Calculated properties

| Crystal | Case | Method | Remark | Hubbard correlation energy U_eff of the center with charge 0 [eV] |
|---|---|---|---|---|
| amorphous Nb2O5 | interstitial H, mean over sites | DFT-HSE06 | this method failed its lab check; a learned potential made the glass; only 2 of 6 sites gave a value | 0.17 |